Task: estimate the HSE06 with r2SCAN's spin-orbit shift result for a CH/In2Se3-tet van der Waals heterostructure.
Answer: calculated energy gap of In$_2$Se$_3$-tet 1.50 eV and calculated energy gap of CH 4.32 eV

Q: What does r²SCAN give for Ga$_2$Rh$_5$Fe (space group I4/mmm)?
A: The d ln μ/d ln V of the magnetic moment μ is 0.71 and the incompressibility K is 224 GPa.

Q: What does r2SCAN and r2SCAN+rVV10 give for BaSb (space group P$\bar{6}$2m)?
A: The frequency of the highest polar LO mode is 139 cm⁻¹.

Task: estimate the r²SCAN result for Sr2N2I (space group C2/c).
Answer: V/N 23.4 Å³/atom

Task: estimate the r²SCAN result for Ca2Ag3Zn2 (space group C2/m).
Answer: magnitude of the Zn quadrupole coupling constant 16.0 MHz and highest NQR transition frequency for Zn 4.78 MHz

Task: estimate the r²SCAN result for AlLaS$_3$ (space group Pna2$_1$).
Answer: electron effective mass m$_e$* along the c direction 1.2 mₑ and electron effective mass along a 1.5 mₑ

Q: What does PBEsol give for α-quartz GeO2 (space group P3121) (-3% uniaxial strain along [0001])?
A: The electron band mass is 0.40 mₑ.

Q: What does r2SCAN+rVV10 give for Bi$_3$SnPd$_4$Ba$_2$ (space group P$\bar{4}$m2)?
A: The V/N is 25.5 Å³/atom.